Calculated properties

Q: What does r2SCAN give for Ag3PtLa4 in P4/mmm?
A: The Im ε_inter at ħω = 3 eV is 7.3 and the Im ε_inter at ħω = 5 eV is 7.0.

Q: What does r2SCAN give for Rh4MgSr2P3 in P-4m2?
A: The Im ε_inter at ħω = 3 eV is 9.7 and the Im ε_inter at ħω = 5 eV is 5.1.

Task: estimate the r2SCAN result for SnSc2Y in P4/mmm.
Answer: Im ε_inter at ħω = 0.5 eV 48, Im ε_inter at ħω = 0.75 eV 36, Im ε_inter at ħω = 1 eV 23, Im ε_inter at ħω = 1.25 eV 18, Im ε_inter at ħω = 1.5 eV 15 and Im ε_inter at ħω = 2 eV 15

Task: estimate the r2SCAN result for AuYCa2 in P4mm.
Answer: Im ε_inter at ħω = 3 eV 2.8 and Im ε_inter at ħω = 5 eV 4.1

Task: estimate the r2SCAN result for InPt5Sb in P4/mmm.
Answer: Im ε_inter at ħω = 0.5 eV 48, Im ε_inter at ħω = 0.75 eV 30, Im ε_inter at ħω = 1 eV 62, Im ε_inter at ħω = 1.25 eV 69, Im ε_inter at ħω = 1.5 eV 47 and Im ε_inter at ħω = 2 eV 34

Task: estimate the r2SCAN result for Ag2Zn4Ga5 in C2/m.
Answer: Im ε_inter at ħω = 0.5 eV 221, Im ε_inter at ħω = 0.75 eV 113, Im ε_inter at ħω = 1 eV 77, Im ε_inter at ħω = 1.25 eV 56, Im ε_inter at ħω = 1.5 eV 46 and Im ε_inter at ħω = 2 eV 30

Task: estimate the r2SCAN result for Pd5Ni3 in P4/mmm.
Answer: Im ε_inter at ħω = 3 eV 9.9 and Im ε_inter at ħω = 5 eV 4.9

Q: What does r2SCAN give for PdPtAgBi in F-43m?
A: The Im ε_inter at ħω = 0.5 eV is 17, the Im ε_inter at ħω = 0.75 eV is 49, the Im ε_inter at ħω = 1 eV is 54, the Im ε_inter at ħω = 1.25 eV is 18, the Im ε_inter at ħω = 1.5 eV is 8.2 and the Im ε_inter at ħω = 2 eV is 16.

Q: What does r2SCAN give for Ti3InH in Pm-3m?
A: The Im ε_inter at ħω = 0.5 eV is 73, the Im ε_inter at ħω = 0.75 eV is 45, the Im ε_inter at ħω = 1 eV is 38, the Im ε_inter at ħω = 1.25 eV is 32, the Im ε_inter at ħω = 1.5 eV is 29 and the Im ε_inter at ħω = 2 eV is 21.

Task: estimate the r2SCAN result for Fe3Co2 in I4/mmm.
Answer: Im ε_inter at ħω = 3 eV 18 and Im ε_inter at ħω = 5 eV 4.8

Task: estimate the r2SCAN result for InAg4Sr2Ge3 in P-4m2.
Answer: Im ε_inter at ħω = 0.5 eV 82, Im ε_inter at ħω = 0.75 eV 41, Im ε_inter at ħω = 1 eV 24, Im ε_inter at ħω = 1.25 eV 21, Im ε_inter at ħω = 1.5 eV 15 and Im ε_inter at ħω = 2 eV 7.6

Q: What does r2SCAN give for La2CuAl in Imm2?
A: The Im ε_inter at ħω = 0.5 eV is 81, the Im ε_inter at ħω = 0.75 eV is 62, the Im ε_inter at ħω = 1 eV is 34, the Im ε_inter at ħω = 1.25 eV is 27, the Im ε_inter at ħω = 1.5 eV is 30 and the Im ε_inter at ħω = 2 eV is 20.

Q: What does r2SCAN give for Rh5Ga2P in Pbam?
A: The Im ε_inter at ħω = 3 eV is 13 and the Im ε_inter at ħω = 5 eV is 8.7.

Q: What does r2SCAN give for Sn2InY5 in I4/mcm?
A: The Im ε_inter at ħω = 3 eV is 8.6 and the Im ε_inter at ħω = 5 eV is 8.4.

Task: estimate the r2SCAN result for IrMg2Si in P63/mmc.
Answer: Im ε_inter at ħω = 0.5 eV 1.4, Im ε_inter at ħω = 0.75 eV 0.43, Im ε_inter at ħω = 1 eV 6.2, Im ε_inter at ħω = 1.25 eV 15, Im ε_inter at ħω = 1.5 eV 16 and Im ε_inter at ħω = 2 eV 13

Task: estimate the r2SCAN result for SnInZn2Sr in I4mm.
Answer: Im ε_inter at ħω = 0.5 eV 22, Im ε_inter at ħω = 0.75 eV 16, Im ε_inter at ħω = 1 eV 13, Im ε_inter at ħω = 1.25 eV 21, Im ε_inter at ħω = 1.5 eV 24 and Im ε_inter at ħω = 2 eV 24

Task: estimate the r2SCAN result for Ni2Y3Ge4 in C2/m.
Answer: Im ε_inter at ħω = 3 eV 11 and Im ε_inter at ħω = 5 eV 11

Q: What does r2SCAN give for Hf6ZrTi in Amm2?
A: The Im ε_inter at ħω = 3 eV is 18 and the Im ε_inter at ħω = 5 eV is 7.3.

Task: estimate the r2SCAN result for CoYLa2Sr in P4/mmm.
Answer: Im ε_inter at ħω = 3 eV 11 and Im ε_inter at ħω = 5 eV 3.1

Task: estimate the r2SCAN result for Ag2Pd6BAs in R-3.
Answer: Im ε_inter at ħω = 0.5 eV 53, Im ε_inter at ħω = 0.75 eV 37, Im ε_inter at ħω = 1 eV 28, Im ε_inter at ħω = 1.25 eV 25, Im ε_inter at ħω = 1.5 eV 24 and Im ε_inter at ħω = 2 eV 21

Task: estimate the r2SCAN result for V6InGe in Pm-3.
Answer: Im ε_inter at ħω = 0.5 eV 63, Im ε_inter at ħω = 0.75 eV 50, Im ε_inter at ħω = 1 eV 39, Im ε_inter at ħω = 1.25 eV 36, Im ε_inter at ħω = 1.5 eV 27 and Im ε_inter at ħω = 2 eV 27

Q: What does r2SCAN give for In4LaCa in F-43m?
A: The Im ε_inter at ħω = 3 eV is 15 and the Im ε_inter at ħω = 5 eV is 4.4.

Task: estimate the r2SCAN result for BiAu3 in Pmmn.
Answer: Im ε_inter at ħω = 0.5 eV 72, Im ε_inter at ħω = 0.75 eV 61, Im ε_inter at ħω = 1 eV 40, Im ε_inter at ħω = 1.25 eV 34, Im ε_inter at ħω = 1.5 eV 28 and Im ε_inter at ħω = 2 eV 21

Q: What does r2SCAN give for Nb3Ta2 in Fmmm?
A: The Im ε_inter at ħω = 3 eV is 19 and the Im ε_inter at ħω = 5 eV is 20.